{"compound": "LiMnPO4", "space_group": "Pnma", "system": "element: Li, share: 35", "method": "DFT-HSE06", "mean voltage for removing all the Li, by HSE06 with that share of exact exchange [V]": 3.93}